Ni₄MnFe₃ (space group I4/mmm)
functional: SevenNet-0 (machine-learned potential)
unit cell volume: 183.3 Å³
number of formula units Z: 2

Mg₂Cd₄Te₅S (space group Cm)
functional: r2SCAN
volume of the unit cell (Z = 2): 784.5 Å³

La₃SbTe₃ (space group P2₁/m)
functional: r2SCAN+rVV10
unit-cell volume: 543.3 Å³
number of atoms in the cell: 14
volume per atom: 38.81 Å³

Pb4CdS3Se2 (space group I4mm)
functional: PET-MAD-S 1.6 (machine-learned potential)
cell volume: 534.0 Å³
number of atoms in the cell: 20

Mg₆Pd₂AlGa (space group Pmm2)
functional: r2SCAN
unit cell volume: 190.3 Å³
number of atoms in the cell: 10

HfTaNbC₂ (space group Imm2)
functional: HSE06
volume of the conventional unit cell (10 atoms): 137.1 Å³
volume per atom: 13.71 Å³

CsKTl2O2 (space group P-1)
functional: r2SCAN
unit cell volume: 319.1 Å³
number of formula units Z: 2
volume per atom: 26.59 Å³

antifluorite Rb₂O
functional: SCAN
unit cell volume (Z = 4): 305.4 Å³
volume per atom: 25.45 Å³

ZrIr₂Zn (space group Fm-3m)
functional: r2SCAN
cell volume V: 250.3 Å³
number of atoms in the cell: 16

ZrNbSi₂ (space group P-6m2)
functional: r2SCAN
volume of the unit cell (Z = 1): 72.28 Å³

SiGe (space group Cm)
functional: r2SCAN
conventional cell volume: 343.2 Å³
number of atoms in the cell: 16
volume per atom: 21.45 Å³

V2RhC (space group R3m)
functional: r2SCAN
conventional cell volume (hexagonal axes): 136.4 Å³
number of formula units Z: 3
volume per atom: 11.37 Å³

TaW₅Mo (space group Fmm2)
functional: EAM (force field)
cell volume: 450.8 Å³
number of atoms in the cell: 28

ZnCo₂Te₄ (space group Fd-3m)
functional: r2SCAN
cell volume V (56 atoms): 1296 Å³

Zr₃Pt₄Si₄ (space group Immm)
functional: PBEsol
volume of the conventional unit cell: 351.9 Å³
number of formula units Z: 2
volume per atom: 15.99 Å³

Ru2CuPtO8 (space group Immm)
functional: r2SCAN
unit cell volume (24 atoms): 249.6 Å³

Nb₆MoCo (space group Pmmm)
functional: PBEsol
unit cell volume (8 atoms): 130.2 Å³

AuHg₂Sn (space group Cmce)
functional: r2SCAN+rVV10
volume of the conventional unit cell: 759.4 Å³
number of formula units Z: 8

Mg₆Co₂Ag (space group P-3m1)
functional: PBEsol
volume of the unit cell (Z = 1): 150.2 Å³
volume per atom: 16.69 Å³

NiSn (space group P63/mmc)
functional: r2SCAN
unit cell volume: 68.00 Å³
number of formula units Z: 2

ZrTaTc2 (space group Fm-3m)
functional: r2SCAN
unit-cell volume (16 atoms): 266.9 Å³

SrSc2SnO6 (space group R3)
functional: HSE06
cell volume (hexagonal axes): 382.9 Å³
number of atoms in the cell: 30

CuMnO2 (space group C2/m)
functional: r2SCAN
unit cell volume: 91.60 Å³
number of atoms in the cell: 8
volume per atom: 11.45 Å³

TaHfSi₂ (space group Pmmn)
functional: PET-OMAD-S (machine-learned potential)
cell volume V (8 atoms): 130.9 Å³

IrCuAl2 (space group Fm-3m)
functional: SCAN
unit cell volume: 207.9 Å³
number of formula units Z: 4
volume per atom: 12.99 Å³

TiNbMo (space group Fmm2)
functional: r2SCAN
unit cell volume (Z = 4): 201.4 Å³

Mg₃Cd₃Sb₄ (space group P-42m)
functional: PBE+D4
volume of the conventional unit cell: 294.8 Å³
number of formula units Z: 1
volume per atom: 29.48 Å³

SmAuGa3 (space group I-4m2)
functional: PBE
unit-cell volume (10 atoms): 206.3 Å³

Ba₂Pb₂BiO₈ (space group C2/m)
functional: r2SCAN
volume of the conventional unit cell: 472.2 Å³
number of formula units Z: 2

Sn₃O₅Te (space group Pca2₁)
functional: r2SCAN+rVV10
volume of the conventional unit cell (Z = 8): 1183 Å³
volume per atom: 16.43 Å³

Li₂AgAsS₄ (space group I-42m)
functional: r2SCAN
volume of the unit cell: 333.3 Å³
number of formula units Z: 2

Li₂SrNb₂O₇ (space group Cmc2₁)
functional: r2SCAN
volume of the conventional unit cell: 564.5 Å³
number of formula units Z: 4